1. TiPd5Te (P4/mmm): r2SCAN unit cell volume 119.8 Å³, number of formula units Z 1, volume per atom 17.12 Å³
2. Mg₂MoO₅ (Cmcm, no. 63): rMS-RPBEl volume of the conventional unit cell (32 atoms) 393.0 Å³
3. ordered Mg₀.₂₅Cd₀.₅Zn₀.₂₅S (P3m1, no. 156): PBEsol unit-cell volume 182.5 Å³, number of atoms in the cell 8
4. rock-salt strontium oxide (Fm3̄m, no. 225): r2SCAN unit-cell volume (Z = 4) 138.1 Å³
5. Ca₅Ni₁₇Ge₈ (Amm2, no. 38): r2SCAN cell volume V 889.2 Å³, number of formula units Z 2
6. α-iron orthosilicate: r2SCANh unit cell volume 303.8 Å³, number of atoms in the cell 28
7. Zr4Mn2Ir4NiPtAl4 (I-42m): PBEsol unit cell volume 480.7 Å³, number of formula units Z 2
8. SrY3Al8 (R3m): r2SCAN cell volume (hexagonal axes, 36 atoms) 752.4 Å³
9. CdSc₃N (Pm3̄m, no. 221): HISS conventional cell volume (Z = 1) 87.92 Å³
10. lithium metagermanate (Li₂GeO₃) (Imm2, no. 44): r2SCAN cell volume V 125.2 Å³, number of atoms in the cell 12
11. ordered Hf₀.₄Zr₀.₆O₂ (R3̄m, no. 166): r2SCAN unit-cell volume (hexagonal axes, 45 atoms) 487.7 Å³
12. ferrite (iron): PW91 unit-cell volume (2 atoms) 22.63 Å³
13. Ta₂GeC (P6₃/mmc, no. 194): r2SCAN conventional cell volume (Z = 2) 113.1 Å³
14. CaSb₂Te₄ (R3̄m, no. 166): r2SCAN+rVV10 unit cell volume (hexagonal axes, Z = 3) 691.3 Å³
15. TlInAs₂ (P4̄m2, no. 115): r2SCAN+rVV10 unit cell volume 116.6 Å³, number of formula units Z 1
16. SrCd2PAs (P4mm): PET-OMAD-S (machine-learned potential) volume of the unit cell (Z = 1) 135.6 Å³